First-principles data

Within DFT (r2SCAN), triclinic Li5Rh3O8 (space group P-1, no. 2) is found to have a V/N of 9.1 Å³/atom.
Within DFT (r2SCAN), orthorhombic WRuB (space group Pnma, no. 62) is found to have a C11 of 481 GPa, a C12 of 245 GPa, a C13 of 198 GPa, a C22 of 575 GPa, a C23 of 230 GPa and a C33 of 597 GPa.
Within DFT (r2SCAN), orthorhombic LiAg3O2 (space group Ibam, no. 72) (at a temperature of 300 K) is found to have a median group speed of heat-carrying modes in the direction of poorest heat conduction of 1.0 km/s and a median relaxation time of heat-carrying phonons along the lowest-κ direction of 5.3 ps.
Within DFT (r2SCAN), Sc6Te3SeS2 (space group C2/m) is found to have an orbital-resolved DOS at EF for Sc 3d (eV⁻¹ per Sc atom) of 0.69, an orbital-resolved DOS at EF for Te 5s (eV⁻¹ per Te atom) of 0.005, an orbital-resolved DOS at EF for Te 5p (eV⁻¹ per Te atom) of 0.054, an orbital-resolved DOS at EF for Se 4p (eV⁻¹ per Se atom) of 0.024 and an orbital-resolved DOS at EF for S 3p (eV⁻¹ per S atom) of 0.018.